Sc2SnSb (Cmcm) was studied in the Boltzmann equation for a metal (r²SCAN, scaled by Ziman's formula, with PBEsol's spin-orbit correction), where its electrical resistivity due to phonon scattering at 77 K in the Ziman approximation, using r2SCAN with any correction for spin-orbit interaction equals 6.52 μΩ cm.